Computed values

We ran r²SCAN on Ca6Mg2O (Fm-3m) and found that its distance to the convex hull is 68 meV/atom, its cohesion energy is 2.78 eV/atom, its N(E_F) is 0.87 per eV per atom, its Sommerfeld constant without mass enhancement is 18.36 mJ/(mol K²) and its crystal density is 1.89 g/cm3.
When LaTcSiN (P4/nmm) is calculated with r²SCAN, the distance to the convex hull is 0.0 meV/atom, the cohesion energy is 5.98 eV/atom, the N(E_F) is 0.38 per eV per atom, the Sommerfeld constant without mass enhancement is 3.64 mJ/(mol K²) and the crystal density is 6.92 g/cm3.
We ran r²SCAN on Y2Ni3AlSi4 (P-4m2) and found that its distance to the convex hull is 14 meV/atom, its cohesion energy is 5.27 eV/atom, its N(E_F) is 0.31 per eV per atom, its Sommerfeld constant without mass enhancement is 7.2 mJ/(mol K²) and its crystal density is 5.37 g/cm3.
When AgTiZn4 (P6/mmm, hexagonal) is calculated with r²SCAN, the distance to the convex hull is 44 meV/atom, the cohesion energy is 2.37 eV/atom, the N(E_F) is 0.47 per eV per atom, the Sommerfeld constant without mass enhancement is 6.60 mJ/(mol K²) and the crystal density is 7.63 g/cm3.